- PtBe5 (F-43m), electrons: HSE06 + spin-orbit coupling S at carrier concentration 1e+18 cm⁻³ and T = 900 K 124 μV K⁻¹, S at carrier concentration 1e+19 cm⁻³ and T = 900 K 91 μV K⁻¹, S at carrier concentration 1e+20 cm⁻³ and T = 900 K -182 μV K⁻¹, S at carrier concentration 1e+21 cm⁻³ and T = 900 K -167 μV K⁻¹
- TeS2 (C2), electrons: HSE06 + spin-orbit coupling S at carrier concentration 1e+18 cm⁻³ and T = 900 K -698 μV K⁻¹, S at carrier concentration 1e+19 cm⁻³ and T = 900 K -500 μV K⁻¹, S at carrier concentration 1e+20 cm⁻³ and T = 900 K -308 μV K⁻¹, S at carrier concentration 1e+21 cm⁻³ and T = 900 K -144 μV K⁻¹